With DFT-r2SCAN, we obtain for RbSn2(AsO4)3 [#167] a distance between the nearest arsenic and oxygen atoms of 1.67 Å, a distance between the nearest tin and oxygen atoms of 2.03 Å and a distance between the nearest rubidium and oxygen atoms of 2.91 Å.
Calculations on Cs2CeCu3F12 [#166] with r2SCAN shifted to the HSE06 gap yield a direct absorption onset at α = 1 μm⁻¹ of 3.43 eV, a calculated excess of the optical onset over the energy gap of 0.18 eV, a direct absorption onset at α = 10 μm⁻¹ of 3.50 eV, a direct contribution to the absorption coefficient at 589 nm of 0.00 per μm and an ideal solar cell efficiency for a 0.5 μm thick absorber with direct absorption only of 1.6 %.
Calculations on FeMo3S4(001) [#2] (terminated by Fe over S) with DFT-r2SCAN yield an outward relaxation of surface Fe atoms relative to the slab center of -1.55 Å.
Calculations on V2CoPt3 [#65] with DFT-r2SCAN yield a density of electronic states at εF of 0.72 per eV per atom.
With r2SCAN+rVV10, we obtain for Ba2TiS4 [#139] a hole eff. mass (ab plane) of 0.47 m0.
Calculations on Cu3InS4 [I-42m] with DFT-r2SCAN yield a mean atomic volume of 19.1 Å³ per atom.
Calculations on Hf2IrGa2 [P4/mnc] with DFT-r2SCAN yield an average Bader volume of Hf of 14.3 Å^3, an average Bader volume of Ir of 23.9 Å^3 and an average Bader volume of Ga of 16.5 Å^3.
With r2SCAN + spin-orbit coupling, we obtain for Mg8B5N10I [Imma] a r2SCAN Eg w/ SOC of 3.18 eV.
Calculations on SrCu4SbP2 [P4/mmm] with DFT-r2SCAN yield a Drude plasma frequency of 4.45 eV, an RMS Fermi velocity of 6.70 ×10⁵ m/s, an electrical resistivity times electron MFP of 17.2 ×10⁻¹⁶ Ω m², a minimum plasma frequency of 3.68 eV, a largest principal plasma frequency of 4.79 eV and an electrical resistivity times electron mean free path (ρ·λ) for transport along the best axis of 14.8 ×10⁻¹⁶ Ω m².
With PBE0, we obtain for pyrochlore yttrium hafnate [#227] a calculated E_gap of 5.54 eV.
Calculations on La12Ni6Zn [#204] with DFT-r2SCAN yield a ⟨q_Bader⟩(La) of 0.85 e, a ⟨q_Bader⟩(Ni) of -1.35 e and a ⟨q_Bader⟩(Zn) of -1.59 e.
With optB88-vdW, we obtain for TaAs (tantalum monoarsenide) [#189] a N(E) within ~0.2 eV of EF of 0.466 states/eV per atom.
Calculations on amorphous In56W17Al15Si12 oxide with r2SCAN+rVV10 (remark: a learned potential made the glass; this method failed its lab check; its conductivities tend to be low) yield an Allen–Feldman thermal conductivity κAF at T = 100 K of 0.357 W/(m K), an Allen–Feldman thermal conductivity κAF at T = 150 K of 0.462 W/(m K), an Allen–Feldman thermal conductivity κAF at T = 200 K of 0.533 W/(m K), an Allen–Feldman thermal conductivity κAF at T = 250 K of 0.582 W/(m K), an Allen–Feldman thermal conductivity κAF at T = 400 K of 0.664 W/(m K) and an Allen–Feldman thermal conductivity κAF at T = 500 K of 0.691 W/(m K).
With DFT-r2SCAN, we obtain for BaO2 [C2/c] a highest polar LO phonon frequency of 372 cm⁻¹.
With r2SCAN+rVV10, we obtain for BiAs (bismuth arsenide) [#160] a 6s-projected local density of states at the Fermi level per eV per bismuth atom of 0.005, a 6p-projected local density of states at the Fermi level per eV per bismuth atom of 0.010, a 4s-projected local density of states at the Fermi level per eV per arsenic atom of 0.003 and a 4p-projected local density of states at the Fermi level per eV per arsenic atom of 0.026.
With r2SCAN+rVV10, we obtain for non-crystalline Se-Ge-In (23 at.% Ge and 6 at.% In, balance Se) (remark: a learned potential made the glass; this method failed its lab check; its conductivities tend to be low) an Allen–Feldman thermal conductivity κAF at T = 600 K of 0.142 W/(m K).
Calculations on BaCoGe [#129] with r2SCAN+rVV10 yield an electric field gradient Vzz at Ba of -7.98 ×10²¹ V/m², a barium electric field gradient (EFG) asymmetry parameter of 0.15, a Ba quadrupolar coupling constant CQ (absolute value) of 45.5 MHz, a max. NQR freq. (Ba) of 22.9 MHz, an electric field gradient Vzz at Co of 1.23 ×10²¹ V/m² and a cobalt electric field gradient (EFG) asymmetry parameter of 0.54.
Calculations on PbI2 on BiOI with r2SCAN+rVV10 yield an Eb of 9.38 meV/Å² and a vertical distance between the layers of 3.773 Å.
With DFT-r2SCAN, we obtain for MgZrCr [#129] a largest sphere-integrated spin magnetisation of 2.54 Bohr magnetons.
Calculations on Bi2CdGeO6 [#60] with DFT-r2SCAN yield a me* along c of 0.35 m0, an electron effective mass along b of 0.41 m0 and an electron m* (∥ a) of 0.43 m0.
With r2SCAN+U, we obtain for the (010) surface of Ba2CrO4 [P21/c] (ending in half a plane of Ba2O2 over Ba, pattern: 1 of 2 that end so) a sphere-integrated magnetic moment of the topmost chromium atoms of 1.46 Bohr magnetons.
Calculations on InGaS2 [I4/mcm] with DFT-r2SCAN yield an In phonon band center of 80 cm⁻¹, a Ga phonon band center of 182 cm⁻¹ and a S phonon band center of 240 cm⁻¹.
Calculations on Mn2Fe(PO4)3 [C2/c] with r2SCAN+U yield an average self-force constant of Mn of 340 N/m, an average self-force constant of Fe of 179 N/m, an average self-force constant of P of 962 N/m and an average self-force constant of O of 343 N/m.
With r2SCAN+rVV10, we obtain for Na2CeAcSe4 [#10] a density-of-states mass of conduction electrons of 14 m0, an effective density of states in the conduction band at room temperature of 1.3e+21 per cm³, an energy offset of the next same-spin conduction band of 0.00 eV, a m*_DOS,h of 28 m0, a valence band effective density of states Nv at room temperature of 3.6e+21 per cm³ and a valence-band separation Ev1 − Ev2 within the VBM spin channel of 1.42 eV.
Calculations on holes in ordered Mg0.2Cd0.8S [#82] with r2SCAN + spin-orbit coupling yield a Seebeck coefficient α for a doping density of 1e+18/cm³ at room temperature of 617 μV K⁻¹, a Seebeck coefficient α for a doping density of 1e+19/cm³ at room temperature of 420 μV K⁻¹, a Seebeck coefficient α for a doping density of 1e+20/cm³ at room temperature of 233 μV K⁻¹ and a Seebeck coefficient α for a doping density of 1e+21/cm³ at room temperature of 83 μV K⁻¹.
Calculations on Co2TaAl [#123] with DFT-r2SCAN yield a ⟨q_Bader⟩(Co) of -1.29 e, a ⟨q_Bader⟩(Ta) of 1.03 e and a ⟨q_Bader⟩(Al) of 1.56 e.
Calculations on ordered Cs2.5Na0.5As [#194] with r2SCAN+rVV10 yield an electric field gradient Vzz at Na of -3.87 ×10²¹ V/m², a sodium electric field gradient (EFG) asymmetry parameter of 0.00, a Na quadrupolar coupling constant CQ (absolute value) of 9.74 MHz, a max. NQR freq. (Na) of 4.87 MHz, an electric field gradient Vzz at As of 3.29 ×10²¹ V/m² and an arsenic electric field gradient (EFG) asymmetry parameter of 0.00.
With DFT-HSE06, we obtain for CaZnPN [#129] a min. optical phonon freq. at Γ (imag. as negative) of -164.1 cm⁻¹.
Calculations on Ba2SrO3 [#71] (uniaxial [010] strain of +3%) with DFT-r2SCAN yield a min. optical phonon freq. at Γ (imag. as negative) of -65.79 cm⁻¹, a relative permittivity εr (electronic contribution, averaged over directions) of 3.778 and a polarization-averaged long-wavelength refractive index of 1.944.
With DFT-r2SCAN, we obtain for Sr2Al3Ge [#25] an enthalpy of formation of -0.43 eV atom⁻¹.
With DFT-PBEsol, we obtain for Mg3SnSe2Te2 [#160] (-1.2% equibiaxial strain in (11-20)) a calculated min. direct gap of 1.117 eV.
Calculations on Mn3Pd3Pt2 [Cmmm] with DFT-r2SCAN yield a C11 of 228 GPa, a C12 of 151 GPa, a C13 of 142 GPa, a C22 of 227 GPa, a C23 of 124 GPa and a C33 of 221 GPa.